Calculated properties

Crystal  Space group  Theory  Result
HfO$_2$ (hafnium oxide)  Pbca, orthorhombic  DFT (r2SCAN)  mean Bader effective charge Q$_B$ of Hf 2.73 e; mean Bader effective charge Q$_B$ of O -1.37 e
Ce-Cu-Sn compound Ce$_5$CuSn$_3$  P6$_3$/mcm, hexagonal  DFT (r2SCAN)  mean Bader effective charge Q$_B$ of Ce 1.20 e; mean Bader effective charge Q$_B$ of Cu -0.81 e; mean Bader effective charge Q$_B$ of Sn -1.72 e
CaSc2MgAu4  R-3m  DFT (r2SCAN)  mean Bader effective charge Q$_B$ of Ca 1.38 e; mean Bader effective charge Q$_B$ of Sc 1.64 e; mean Bader effective charge Q$_B$ of Mg 1.60 e; mean Bader effective charge Q$_B$ of Au -1.57 e
Cs$_2$RbGdF$_6$ (cesium rubidium gadolinium fluoride)  P2$_1$/c, monoclinic  DFT (r2SCAN)  mean Bader effective charge Q$_B$ of Cs 0.92 e; mean Bader effective charge Q$_B$ of Rb 0.90 e; mean Bader effective charge Q$_B$ of Gd 2.30 e; mean Bader effective charge Q$_B$ of F -0.84 e
NaV(HPO4)2  C2/c  r2SCAN+U  mean Bader effective charge Q$_B$ of Na 0.92 e; mean Bader effective charge Q$_B$ of V 2.06 e; mean Bader effective charge Q$_B$ of H 0.66 e; mean Bader effective charge Q$_B$ of P 3.88 e; mean Bader effective charge Q$_B$ of O -1.51 e
Y-Au-Ga compound Y$_3$Au$_2$Ga$_3$  Cmcm, orthorhombic  DFT (r2SCAN)  mean Bader effective charge Q$_B$ of Y 1.69 e; mean Bader effective charge Q$_B$ of Au -1.61 e; mean Bader effective charge Q$_B$ of Ga -0.62 e
LaCoP (lanthanum cobalt phosphide)  P6$_3$/mmc, hexagonal  DFT (r2SCAN)  mean Bader effective charge Q$_B$ of La 1.48 e; mean Bader effective charge Q$_B$ of Co -0.27 e; mean Bader effective charge Q$_B$ of P -1.21 e
CaFeO$_2$I  C2/m, monoclinic  r2SCAN+U  mean Bader effective charge Q$_B$ of Ca 1.58 e; mean Bader effective charge Q$_B$ of Fe 1.84 e; mean Bader effective charge Q$_B$ of O -1.33 e; mean Bader effective charge Q$_B$ of I -0.77 e
InAl3P4  P-43m  DFT (r2SCAN)  mean Bader effective charge Q$_B$ of In 0.94 e; mean Bader effective charge Q$_B$ of Al 2.18 e; mean Bader effective charge Q$_B$ of P -1.87 e
Zr2Ru12P7  P-6  DFT (r2SCAN)  mean Bader effective charge Q$_B$ of Zr 1.79 e; mean Bader effective charge Q$_B$ of Ru -0.10 e; mean Bader effective charge Q$_B$ of P -0.34 e
Ti-Ta-Ni compound Ti$_2$TaNi$_9$  P4/mmm, tetragonal  DFT (r2SCAN)  mean Bader effective charge Q$_B$ of Ti 1.47 e; mean Bader effective charge Q$_B$ of Ta 1.35 e; mean Bader effective charge Q$_B$ of Ni -0.48 e
NbMoS3  P21/m  DFT (r2SCAN)  mean Bader effective charge Q$_B$ of Nb 1.49 e; mean Bader effective charge Q$_B$ of Mo 1.24 e; mean Bader effective charge Q$_B$ of S -0.91 e
Rb$_2$Ta$_3$Cl$_9$ (rubidium tantalum chloride)  C2/m, monoclinic  r2SCAN+rVV10  mean Bader effective charge Q$_B$ of Rb 0.87 e; mean Bader effective charge Q$_B$ of Ta 1.43 e; mean Bader effective charge Q$_B$ of Cl -0.67 e
rhombohedral SbI$_3$  R$\bar{3}$, rhombohedral  r2SCAN+rVV10  mean Bader effective charge Q$_B$ of Sb 1.05 e; mean Bader effective charge Q$_B$ of I -0.35 e
TeSe  I4/m  r2SCAN+rVV10  mean Bader effective charge Q$_B$ of Te 0.36 e; mean Bader effective charge Q$_B$ of Se -0.36 e
Cu-Ag-Zn compound CuAg$_2$Zn  Imm2, orthorhombic  DFT (r2SCAN)  mean Bader effective charge Q$_B$ of Cu 0.02 e; mean Bader effective charge Q$_B$ of Ag -0.15 e; mean Bader effective charge Q$_B$ of Zn 0.29 e